DFT results

We ran r2SCAN on Cu2HgCl4 (space group P-42m) and found that its nearest neighbours (Cu–Cl) is 2.31 Å and its nearest neighbours (Hg–Cl) is 2.56 Å.

We ran r2SCAN+rVV10 on pentafluorophenylsilver (AgC6F5) (space group No. 63) and found that its nearest neighbours (C–F) is 1.33 Å, its nearest neighbours (C–C) is 1.38 Å and its nearest neighbours (Ag–C) is 2.19 Å.

When Pt2Ca3Ba2 (space group No. 12) is calculated with r2SCAN, the nearest neighbours (Ca–Pt) is 2.92 Å and the nearest neighbours (Ba–Pt) is 3.16 Å.

When Sn4AgNiSr2 (space group No. 38) is calculated with r2SCAN, the nearest neighbours (Ni–Sn) is 2.53 Å, the nearest neighbours (Ag–Sn) is 2.69 Å, the nearest neighbours (Sr–Sn) is 3.44 Å and the nearest neighbours (Sr–Ag) is 3.47 Å.

We ran r2SCAN on V2Ni9Pd (space group P4/mmm) and found that its nearest neighbours (V–Ni) is 2.40 Å, its nearest neighbours (Ni–Ni) is 2.46 Å and its nearest neighbours (Ni–Pd) is 2.51 Å.

We ran r2SCAN on Sn3Ca4Sr3N2 (space group No. 65) and found that its nearest neighbours (Ca–N) is 2.24 Å, its nearest neighbours (Sr–N) is 2.61 Å, its nearest neighbours (Sn–Sn) is 3.11 Å and its nearest neighbours (Sr–Sn) is 3.48 Å.

When lithium tetrachloroaurate (LiAuCl4) (space group No. 15) is calculated with r2SCAN+rVV10, the nearest neighbours (Au–Cl) is 2.31 Å and the nearest neighbours (Li–Cl) is 2.51 Å.

We ran r2SCAN on Zn2Au5Cu5 (space group No. 12) and found that its nearest neighbours (Cu–Cu) is 2.56 Å, its nearest neighbours (Cu–Zn) is 2.63 Å, its nearest neighbours (Cu–Au) is 2.66 Å and its nearest neighbours (Au–Zn) is 2.68 Å.

We ran r2SCAN+rVV10 on PuInBr5 (space group No. 2) and found that its nearest neighbours (In–Br) is 2.73 Å and its nearest neighbours (Pu–Br) is 2.79 Å.

We ran r2SCAN on Ga6ZnCa2 (space group No. 12) and found that its nearest neighbours (Zn–Ga) is 2.61 Å, its nearest neighbours (Ga–Ga) is 2.63 Å and its nearest neighbours (Ca–Ga) is 3.09 Å.

When Pt2Rh2Ni5 (space group No. 12) is calculated with r2SCAN, the nearest neighbours (Ni–Rh) is 2.50 Å, the nearest neighbours (Ni–Ni) is 2.52 Å and the nearest neighbours (Ni–Pt) is 2.53 Å.

We ran r2SCAN on MgTeO4 (space group No. 14) and found that its nearest neighbours (Te–O) is 1.85 Å and its nearest neighbours (Mg–O) is 2.07 Å.

When Ni3Cu (space group Cmmm) is calculated with r2SCAN, the nearest neighbours (Cu–Cu) is 2.46 Å and the nearest neighbours (Ni–Ni) is 2.46 Å.

We ran r2SCAN+U on PuLiNaBr6 (space group No. 163) and found that its nearest neighbours (Li–Br) is 2.75 Å, its nearest neighbours (Pu–Br) is 2.77 Å and its nearest neighbours (Na–Br) is 3.00 Å.

When 2H-niobium disulphide (space group No. 194) is calculated with r2SCAN+rVV10, the nearest neighbours (Nb–S) is 2.48 Å.

When AlAuTa2 (space group No. 139) is calculated with r2SCAN, the nearest neighbours (Au–Al) is 2.77 Å and the nearest neighbours (Ta–Ta) is 2.77 Å.

We ran r2SCAN on iron distannide (FeSn2) (space group No. 70) and found that its nearest neighbours (Fe–Fe) is 2.69 Å and its nearest neighbours (Fe–Sn) is 2.80 Å.

We ran r2SCAN+rVV10 on Pu2NpCs2Se6 (space group No. 12) and found that its nearest neighbours (Np–Se) is 2.84 Å, its nearest neighbours (Pu–Se) is 2.92 Å and its nearest neighbours (Cs–Se) is 3.61 Å.

When GeAs4Se8 (space group F-43m) is calculated with r2SCAN+rVV10, the nearest neighbours (Ge–Se) is 2.36 Å and the nearest neighbours (As–Se) is 2.56 Å.

When Sn4Pt2Ni3 (space group No. 156) is calculated with r2SCAN, the nearest neighbours (Ni–Sn) is 2.41 Å and the nearest neighbours (Ni–Pt) is 2.58 Å.

When CuRhBa2 (space group No. 160) is calculated with r2SCAN+rVV10, the nearest neighbours (Rh–Cu) is 2.52 Å, the nearest neighbours (Ba–Rh) is 3.23 Å and the nearest neighbours (Ba–Cu) is 3.24 Å.

When AlLa2N3 (space group No. 15) is calculated with r2SCAN, the nearest neighbours (Al–N) is 1.85 Å and the nearest neighbours (La–N) is 2.49 Å.

When Ag3LaF12 (space group No. 167) is calculated with r2SCAN, the nearest neighbours (Ag–F) is 1.92 Å and the nearest neighbours (La–F) is 2.51 Å.

When NpRbO3 (space group No. 221) is calculated with r2SCAN+U, the nearest neighbours (Np–O) is 2.16 Å and the nearest neighbours (Rb–O) is 3.05 Å.

We ran r2SCAN on GaInBa3Ge2 (space group No. 44) and found that its nearest neighbours (Ga–Ge) is 2.61 Å, its nearest neighbours (In–Ga) is 2.64 Å, its nearest neighbours (In–Ge) is 2.72 Å, its nearest neighbours (Ba–Ga) is 3.46 Å and its nearest neighbours (Ba–Ge) is 3.51 Å.

We ran r2SCAN on AmCm4O10 (space group No. 166) and found that its nearest neighbours (Am–O) is 2.18 Å and its nearest neighbours (Cm–O) is 2.33 Å.

We ran r2SCAN+rVV10 on ZnAgCaCl5 (space group No. 15) and found that its nearest neighbours (Zn–Cl) is 2.24 Å, its nearest neighbours (Ag–Cl) is 2.56 Å and its nearest neighbours (Ca–Cl) is 2.68 Å.

We ran r2SCAN+rVV10 on K7O2BrCl2 (space group No. 139) and found that its nearest neighbours (K–O) is 2.49 Å, its nearest neighbours (K–Cl) is 3.12 Å and its nearest neighbours (K–Br) is 3.60 Å.

When TaNb2O6 (space group P42/mnm) is calculated with r2SCAN, the nearest neighbours (Ta–O) is 1.95 Å and the nearest neighbours (Nb–O) is 2.03 Å.

We ran r2SCAN+rVV10 on C24H22Cl6N6O4Zn (space group No. 5) and found that its nearest neighbours (Zn–Cl) is 2.26 Å.

We ran r2SCAN+rVV10 on cubic perovskite cesium europium chloride and found that its nearest neighbours (Eu–Cl) is 2.79 Å and its nearest neighbours (Cs–Cl) is 3.95 Å.

When RhNi2Hf3 (space group No. 65) is calculated with r2SCAN, the nearest neighbours (Hf–Ni) is 2.64 Å and the nearest neighbours (Hf–Rh) is 2.73 Å.